First-principles data

r2SCAN+SOC predicts that monoclinic La6AsP3Se2 in C2 has a volume of the unit cell (24 atoms) of 680.6 Å³ and a volume per atom of 28.36 Å³.
optB88-vdW predicts that Zr6C2B in P-31m has a volume of the conventional unit cell (Z = 1) of 159.6 Å³ and a volume per atom of 17.74 Å³.
r2SCAN gives TaPdGe in P4/nmm a unit cell volume of 101.2 Å³ and a number of formula units Z of 2.
r2SCAN gives monoclinic AlHfTaO6 in P21/c a unit-cell volume (Z = 4) of 384.5 Å³.
revTPSS predicts that beta-BeI2 (remark: it relaxed far from the starting structure) has a volume of the unit cell (96 atoms) of 3713 Å³ and a volume per atom of 38.68 Å³.
PET-OMAD-S (machine-learned potential) predicts that PtCu6 in R-3 has a volume of the conventional unit cell (hexagonal axes, Z = 3) of 250.6 Å³.
r2SCAN gives tetragonal CsTl2TaS4 in P-421c a unit cell volume of 505.3 Å³ and a number of atoms in the cell of 16.
MACE-MPA-0 (machine-learned potential) gives orthorhombic Pb2ZrTiO6 in Pmm2 a unit cell volume (10 atoms) of 147.3 Å³.